First-principles data

Task: estimate the DFT-HSE06 result for rhombohedral LiGaTe₂ (R3̄m).
Answer: conventional cell volume (hexagonal axes) 294.1 Å³ and number of atoms in the cell 12

Task: estimate the DFT-r2SCAN result for hcp Zn (P63/mmc).
Answer: volume of the unit cell 29.12 Å³ and number of atoms in the cell 2

Q: What does DFT-r2SCAN give for hexagonal GdWB (P6̄2m)?
A: The unit cell volume is 149.0 Å³ and the number of formula units Z is 3.

Task: estimate the r2SCAN+rVV10 result for cubic Ba₂IrNbO₆ (Fm3̄m).
Answer: volume of the unit cell (Z = 4) 529.2 Å³

Q: What does DFT-PBEsol give for rhombohedral Ge₄SnSe₃Te₂ (R3m)?
A: The unit cell volume (hexagonal axes) is 731.5 Å³ and the number of formula units Z is 3.

Q: What does PET-OMAD-S (machine-learned potential) give for orthorhombic TiHf₂NbSi₄ (Pmmm)?
A: The cell volume (Z = 1) is 128.4 Å³.

Q: What does DFT-r2SCAN give for tetragonal MgCo₂Ge₂ (I4/mmm)?
A: The conventional cell volume is 147.0 Å³ and the number of atoms in the cell is 10.

Q: What does r2SCAN+rVV10 give for monoclinic K₂HgCd₂Te₄ (C2/c)?
A: The cell volume V (Z = 4) is 1257 Å³.

Task: estimate the DFT-r2SCAN result for monoclinic V₄C₃ (C2/c).
Answer: unit cell volume (28 atoms) 279.4 Å³

Q: What does PET-MAD-S 1.6 (machine-learned potential) give for rhombohedral TiTaC₂ (R3̄m)?
A: The unit cell volume (hexagonal axes, Z = 3) is 127.7 Å³.

Task: estimate the DFT-r2SCAN result for Cu2Ag5Au5 (C2/m).
Answer: volume of the conventional unit cell (Z = 2) 395.5 Å³ and volume per atom 16.48 Å³

Task: estimate the DFT-PBE result for ceria (CeO₂) (Fm3̄m).
Answer: unit cell volume (Z = 4) 163.2 Å³ and volume per atom 13.60 Å³

Task: estimate the DFT-r2SCAN result for HgCd3Te4 (Cm).
Answer: cell volume 565.4 Å³, number of formula units Z 2 and volume per atom 35.34 Å³

Task: estimate the DFT-PBE result for Ta6C2N (P312).
Answer: unit cell volume 123.9 Å³ and number of atoms in the cell 9

Task: estimate the r2SCAN+rVV10 result for rhombohedral Li₃NiMn₄O₈ (R3̄m).
Answer: volume of the conventional unit cell (hexagonal axes) 441.1 Å³ and number of atoms in the cell 48

Q: What does DFT-PBEsol give for TaAl2 (P6422)?
A: The volume of the unit cell (Z = 3) is 148.4 Å³.

Task: estimate the DFT (LDA) result for NbWN2Cl2 (Cm).
Answer: volume of the unit cell 174.3 Å³, number of formula units Z 2 and volume per atom 14.53 Å³

Task: estimate the DFT-PBE result for Sc2GaN3 (P-3m1).
Answer: cell volume 65.65 Å³, number of atoms in the cell 6 and volume per atom 10.94 Å³

Task: estimate the DFT-r2SCAN result for monoclinic Zn₂As₂O₇ (C2/m).
Answer: unit cell volume (22 atoms) 261.6 Å³

Q: What does DFT-r2SCAN give for cubic TiNbRe₂ (Fm3̄m)?
A: The volume of the unit cell (16 atoms) is 249.8 Å³.

Task: estimate the DFT (LDA) result for tetragonal ordered InSb₀.₅As₀.₅ (P4̄m2).
Answer: cell volume V (4 atoms) 123.3 Å³ and volume per atom 30.82 Å³

Task: estimate the DFT-PBE result for hexagonal Bi₂GaInSe₆ (P6̄m2).
Answer: unit cell volume (10 atoms) 297.2 Å³ and volume per atom 29.72 Å³

Q: What does DFT-PBEsol give for monoclinic ZnCd₃Hg₆S₄Te₆ (Pm)?
A: The conventional cell volume is 597.6 Å³ and the number of formula units Z is 1.

Task: estimate the SevenNet-l3i5 (machine-learned potential) result for trigonal Co₂Ag₂AlP (P3m1).
Answer: unit-cell volume (Z = 1) 88.09 Å³

Q: What does PET-OMAD-S (machine-learned potential) give for monoclinic Pb₂CdHgSn₄Se₈ (P2/m)?
A: The unit cell volume (16 atoms) is 414.1 Å³ and the volume per atom is 25.88 Å³.

Q: What does PBE+D3(BJ) give for monoclinic K₂Hg₃Ge₂Te₈ (C2)?
A: The cell volume is 1052 Å³ and the number of atoms in the cell is 30.

Task: estimate the rev-vdW-DF2 result for trigonal HfTe₂ (P3̄m1).
Answer: cell volume V 93.26 Å³, number of formula units Z 1 and volume per atom 31.09 Å³

Task: estimate the DFT-r2SCAN result for rhombohedral CoPdSi₄ (R3̄m).
Answer: conventional cell volume (hexagonal axes) 252.7 Å³, number of formula units Z 3 and volume per atom 14.04 Å³

Q: What does r2SCAN+rVV10 give for monoclinic C₈H₇Cl₄N₂O₂ (P2₁/m)?
A: The volume of the conventional unit cell (Z = 2) is 527.2 Å³ and the volume per atom is 11.46 Å³.

Q: What does DFT-PBEsol give for orthorhombic Ag₂CdGeS₂Se₂ (Fmm2)?
A: The unit cell volume (32 atoms) is 765.3 Å³ and the volume per atom is 23.92 Å³.

Task: estimate the HSEsol result for tetragonal Cu₈CdBe₁₅Ga₈Te₃₂ (P4̄).
Answer: volume of the unit cell (Z = 1) 1572 Å³

Task: estimate the DFT-r2SCAN result for orthorhombic DyAlO₃.
Answer: unit cell volume 202.8 Å³ and number of atoms in the cell 20